First-principles data

PBEsol run on MgBe₂P₂ in P3̄m1 finished: fully quasi-harmonic average linear thermal expansivity at 300 K using the PBEsol functional = 11.5 ×10⁻⁶ K⁻¹, proportion of the expansion from γ > 0 modes offset by γ < 0 modes at 300 K in PBEsol = 0.0 %, PBEsol magnitude of the mean linear thermal expansivity at T = 300 K = 11.1 ×10⁻⁶ K⁻¹
PBEsol run on LaRu4Sb12 in Im-3 finished: fully quasi-harmonic average linear thermal expansivity at 300 K using the PBEsol functional = 9.3 ×10⁻⁶ K⁻¹, proportion of the expansion from γ > 0 modes offset by γ < 0 modes at 300 K in PBEsol = 0.0 %
PBEsol, fully quasi-harmonic run on hexagonal ZrP in P63/mmc finished: fully quasi-harmonic average linear thermal expansivity at 300 K using the PBEsol functional = 7.2 ×10⁻⁶ K⁻¹
PBEsol run on Th5Sb4 in P63/mcm finished: fully quasi-harmonic average linear thermal expansivity at 300 K using the PBEsol functional = 9.9 ×10⁻⁶ K⁻¹, proportion of the expansion from γ > 0 modes offset by γ < 0 modes at 300 K in PBEsol = 0.0 %, mean linear CTE mismatch vs 8 × 10⁻⁶/K (300–1000 K, PBEsol) = 1.8 ×10⁻⁶ K⁻¹